Computed values

* Ge2IrLa8 (space group C2/m): r²SCAN V/N 32.9 Å3/atom